Computed values

crystal & symmetry & functional & result \\
\hline
ordered Ba₀.₅Ca₀.₅Au₂In & R-3m, No. 166 & r²SCAN & plasma energy ħω_p 5.47 eV; r.m.s. Fermi speed 7.66 ×10⁵ m/s; ρλ 13.5 ×10⁻¹⁶ Ω m²; smallest principal plasma frequency 2.99 eV; maximum Drude plasma frequency 6.35 eV; ρλ along the most favorable axis 10.4 ×10⁻¹⁶ Ω m² \\
Rb₂Na₂CeS₄ & C2/m, No. 12 & r2SCAN+rVV10 shifted to the HSE06 gap & static refractive index n(0) 2.12; high-frequency dielectric constant 4.50; n at 589 nm 2.36; birefringence in the long-wavelength limit 0.156; birefringence Δn at 589 nm 0.317; direct-transition absorption onset at α = 1 × 10⁴ cm⁻¹ 2.41 eV \\